AgBa2O3 (space group Immm) was studied in DFT (r2SCAN), where its M_tot per f.u. equals 0.00 μB. Ga16RhSn6TaO40 (space group P1) was studied in r2SCANh, where its magnetic moment equals 0.00 μB/formula unit. tetragonal PbTm2Se4 (space group I-42d) was studied in r2SCAN+rVV10 (remark: 4f moments left out), where its net magnetisation equals 0.00 μB per formula unit. monoclinic Si22BAsO48 (space group C2) was studied in DFT (r2SCAN), where its magnetic moment equals 0.00 μB per formula unit.